First-principles data

formula  symmetry  functional  result
Rb2Fe2TiMo6O24  P-1  Boltzmann equation in r2SCAN+U  r2SCAN+U BTE mode-averaged phonon linewidth normalized by frequency at room temperature 8.51 %
Cl1 O2 Rb1 Se1  P2$_{1}$/m, no. 11  hybrid DFT (HSE06)  calculated bandgap 3.1 eV
Be12 Po1 Se15 Zn4  Cm, no. 8  r2SCANh  heat of formation -0.9 eV atom⁻¹
Cl1 La1 Se1  Pnma, no. 62  r2SCAN+rVV10  electron mass parallel to the b-axis 0.58 m₀; effective mass of electrons along the crystallographic a axis 0.64 m₀; electron mass parallel to the c-axis 0.77 m₀
Sr6Au5Bi  Cmmm  DFT (r2SCAN)  ε$_{2}$ at 0.5 eV excluding the intraband (Drude) term 49; ε$_{2}$ at 0.75 eV excluding the intraband (Drude) term 22; ε$_{2}$ at 1 eV excluding the intraband (Drude) term 14; ε$_{2}$ at 1.25 eV excluding the intraband (Drude) term 18; ε$_{2}$ at 1.5 eV excluding the intraband (Drude) term 21; ε$_{2}$ at 2 eV excluding the intraband (Drude) term 11
NH$_{4}$Gd(C$_{2}$O$_{4}$)$_{2}$·H$_{2}$O  P2/c, no. 13  r2SCAN+rVV10  occupation n_2p per N atom 4.2; VBM-referenced center of mass of the occupied N 2p partial DOS -7.25 eV; occupation n_1s per H atom 0.4; VBM-referenced center of mass of the occupied H 1s partial DOS -7.33 eV; occupation n_5d per Gd atom 1.2; VBM-referenced center of mass of the occupied Gd 5d partial DOS -3.95 eV
cesium hexafluoroplatinate(IV)  Fm$\bar{3}$m, no. 225  DFT (r2SCAN)  n-type DOS effective mass 6.6 m₀; N$_{c}$ at room temperature 4.2e+20 per cm³; energy difference between the first and second conduction bands 0.14 eV; valence-band hole effective mass 48 m₀; energy separation between the two highest valence bands 0.00 eV
L12 Mn$_{3}$Ir  -  DFT (r2SCAN)  heat of formation -0.4 eV atom⁻¹